Simulation summary

Calculations on Hf2RuPdP2 in Cm with r2SCAN meta-GGA yield a relative energy vs. I-42d ordering of 10.25 meV per atom.
Calculations on AlAgTe<sub>2</sub> in Amm2 with LAK (remark: doubtful: it includes the strain energy of another functional's geometry) yield a relative energy vs. I-42d ordering of 120.2 meV per atom.
With r2SCAN meta-GGA, we obtain for CdSiAs<sub>2</sub> in Amm2 (remark: doubtful: it includes the strain energy of another functional's geometry) a relative energy vs. I-42d ordering of 148.0 meV per atom.